Simulation summary

Fe-Co compound Fe<sub>4</sub>Co in Fmmm
functional: r²SCAN with spin–orbit coupling
spin magnetisation: 2.53 T